Simulation summary

Ba$_{2}$RhAuN (P4/mmm, No. 123) by r²SCAN+rVV10 (remark: metallic, and in good metals electrons carry most of the heat) → ratio of bulk modulus to shear modulus 2.23, compressional wave velocity 3.72 km s⁻¹, speed of sound (transverse waves) 1.97 km s⁻¹, mean acoustic wave velocity 2.20 km s⁻¹, T$_{D}$ 226 K, κ$_{L}$,min 0.51 W/(m K)
Sr3Fe3TaSi2O14 (P321) by r²SCAN+U → ratio of bulk modulus to shear modulus 2.63, compressional wave velocity 5.56 km s⁻¹, speed of sound (transverse waves) 2.80 km s⁻¹, mean acoustic wave velocity 3.14 km s⁻¹, T$_{D}$ 393 K, κ$_{L}$,min 1.1 W/(m K)